DFT results

LDA run on tetragonal NaAgO (space group I4/mmm) finished: unit cell volume = 383.2 Å³, number of formula units Z = 8
LDA run on cubic AgTaO3 finished: unit cell volume (5 atoms) = 60.05 Å³
SCAN+rVV10 run on FeCo2Ga (space group Fm-3m) finished: unit cell volume (16 atoms) = 178.4 Å³
vdW-DF3-opt1 run on tetragonal Ba4ZnAu (space group P4/mmm) finished: unit cell volume = 244.3 Å³, number of formula units Z = 1